Calculated properties

[DFT (r2SCAN)] DyZr₃N₂ (P1̄, #2): unit-cell volume = 1230 Å³, number of formula units Z = 12
[optB88-vdW] ZrGaTl₂ (I4/mmm, #139): unit-cell volume (Z = 2) = 183.0 Å³